{"formula": "monoclinic cadmium orthotellurate", "xc": "r2SCAN+rVV10", "total spin moment per formula unit [μB]": 0.00}
{"formula": "CaCoSb2", "sg": "P4/nmm", "xc": "r2SCAN", "remark": "another spin order may be lower", "total spin moment per formula unit [μB]": 0.94}
{"formula": "CaBeSi2", "sg": "Cmcm", "xc": "r2SCAN+rVV10", "total spin moment per formula unit [μB]": 0.00}
{"formula": "Sb12SiO20", "sg": "I23", "xc": "HSE06", "total spin moment per formula unit [μB]": 0.00}
{"formula": "Sc4Ni7Ga6", "sg": "Im-3m", "xc": "PBE", "total spin moment per formula unit [μB]": 0.00}
{"formula": "Rb2FeI4", "sg": "P21", "xc": "r2SCAN", "total spin moment per formula unit [μB]": 0.00}
{"formula": "MnNi3Co2", "sg": "Amm2", "xc": "r2SCAN", "remark": "another spin order may be lower", "total spin moment per formula unit [μB]": 9.17}
{"formula": "Ba2MoN2", "sg": "I4/m", "xc": "r2SCAN", "remark": "the magnetic order is undecided", "total spin moment per formula unit [μB]": 0.51}